Simulation summary

## Sc2BiGaO in P4/mmm, no. 123
RPA@r2SCAN results
remark: doubtful: the cell and its end members may not have kept one structure
mixing energy relative to Sc3GaO and Bi3GaO in the Pm-3m structure: 5.227 meV/atom